DFT results

C₁₄H₂₆CoO₂₀S₂ [No. 2]
functional: r2SCAN+U+rVV10
unit cell volume: 569.5 Å³
number of formula units Z: 1

AgP2 [P21/c]
functional: r2SCAN
unit cell volume (12 atoms): 227.4 Å³

Ga3PAs2 [P3m1]
functional: MS2
unit cell volume: 133.2 Å³
number of atoms in the cell: 6

Cs2MgZnSTe2 [Cm]
functional: r2SCAN
unit cell volume (14 atoms): 496.6 Å³

Cd2HgZnSe4 [Ima2]
functional: PBEsol
unit cell volume: 860.0 Å³
number of atoms in the cell: 32

rhodochrosite (MnCO3) [R-3c]
functional: PBE0
unit cell volume (hexagonal axes): 310.5 Å³
number of formula units Z: 6

WSe3 [P-421m]
functional: PBE
unit cell volume (16 atoms): 697.1 Å³
volume per atom: 43.57 Å³

AgCuNi₂O₄ [No. 187]
functional: r2SCAN
unit cell volume: 86.54 Å³
number of atoms in the cell: 8

Ti3S [P6322]
functional: PBEsol
unit cell volume: 132.5 Å³
number of atoms in the cell: 8

Zn10InGa3O16 [P2/m]
functional: r2SCAN
unit cell volume: 345.6 Å³
number of formula units Z: 1

Y₂RhSnSi [No. 12]
functional: r2SCAN
unit cell volume: 435.4 Å³
number of formula units Z: 4

TeO₂ [No. 19]
functional: r2SCAN+rVV10
unit cell volume (Z = 4): 181.7 Å³